Calculated properties

According to r2SCAN, Ti3Zn intermetallic (space group Pm-3m, #221) has a unit cell volume of 64.52 Å³ and a number of atoms in the cell of 4. At the r2SCAN+rVV10 level, the chromium tantalum molybdenum oxide Cr15Ta16MoO88 (space group R3m, #160) shows a volume of the unit cell (hexagonal axes, 360 atoms) of 5069 Å³. At the PBEsol level, the gallium aluminum phosphide GaAl2P3 (space group P3m1, #156) shows a conventional cell volume (12 atoms) of 244.1 Å³ and a volume per atom of 20.35 Å³. At the HSE06+D3 level, Ti4SnS10 (space group C2/m) shows a unit cell volume of 611.2 Å³, a number of atoms in the cell of 30 and a volume per atom of 20.37 Å³.